DFT results

InAs/In0.125Ga0.875Sb on GaSb(110) | HSE06 with spin–orbit coupling | barrier height for electrons going from InAs to In<sub>0.125</sub>Ga<sub>0.875</sub>Sb: 0.868 eV | barrier height for holes going from InAs to In<sub>0.125</sub>Ga<sub>0.875</sub>Sb: -0.651 eV | calculated band gap E<sub>g</sub> of InAs: 0.253 eV | calculated band gap E<sub>g</sub> of In<sub>0.125</sub>Ga<sub>0.875</sub>Sb: 0.470 eV
Sb2 Sr2 Zn1 (Ibam), point defect Ge<sub>Sb</sub>, 1 out of 12 | PBEsol (remark: doubtful: it relaxed to a cell whose proportions differ from the given one's by over 8%) | energy of substitution: 1.26 eV
Ag1 Bi12 In19 O48 (P-1) | r²SCANh | volume: 14.7 Å³/atom
Au8 Ge1 Sb2 (C2/m) | HSE06 | calculated energy gap: 0.00 eV
ordered WSe<sub>0.5</sub>S<sub>1.5</sub> (Pm), point defect F<sub>S</sub>, 1b site (-0.0, 0.5, 0.75), under growth conditions most favorable to the defect | r²SCAN+rVV10 with HSE06 band edges | formation energy in the +1 charge state with the Fermi level at the valence band maximum: 1.02 eV | formation energy in the 0 charge state with the Fermi level at the valence band maximum: 1.82 eV | formation energy in the -1 charge state with the Fermi level at the valence band maximum: 3.09 eV
In1 Si1 Te3, two-dimensional (2D) nanosheet, biaxially strained in plane by -1.5% | TASK | conduction band minimum below the vacuum level: 3.89 eV
amorphous Si51Sr30Zr19 oxynitride with 19% N | r²SCAN+rVV10 (remark: a learned potential made the glass) | electronic dielectric constant ε<sub>el</sub>: 3.21 | static permittivity ε<sub>s</sub>: 10.8
AgB4O6F (C2) | r²SCAN | r2SCAN gap without SOC: 4.01 eV
In5 N1 P4 (R3m) | HISS | calculated energy gap: 0.30 eV
O6 Sc1 V2 (C2/m) | BEEF-vdW (remark: doubtful: it includes the strain energy of another functional's geometry) | ΔE<sub>f</sub>: -2.72 eV per atom
Ir2 Pt1 Zr1 (P4/mmm), reaction: uptake_N2 | the RPA on a reaction (on r²SCAN's orbitals, with some energies from r²SCAN) (remark: from its rivals) | RPA energy release (−ΔE) for the N<sub>2</sub> uptake reaction: 1.03 eV per molecule
O21 Sr7 Ta4 V2 (R32) | constrained RPA (on r²SCAN's bands without spin) | Hund's exchange J<sub>H</sub> of the frontier d bands from constrained RPA: 0.41 eV | energy cost of moving an electron between two ions divided by the hopping broadening of its orbitals: 1.32 | cRPA U/W ratio of the frontier d bands: 2.57 | cRPA Hubbard U for the frontier d bands: 3.4 eV